| Crystal | Space group | Functional | Result |
|---|---|---|---|
| TiCo3Ga4 | P4/mmm, #123 | HISS | conventional cell volume (8 atoms) 98.00 Å³ |
| KHBr | C2/m | r2SCAN+rVV10 | cell volume (Z = 4) 342.6 Å³ |
| Cd5S3Se2 | R3m, #160 | PET-OMAD-S+D3(BJ) (machine-learned potential) | unit cell volume (hexagonal axes) 758.0 Å³; number of formula units Z 3; volume per atom 25.27 Å³ |
| CsSr2I5 | Cmcm | HSEsol | unit cell volume (32 atoms) 1505 Å³; volume per atom 47.03 Å³ |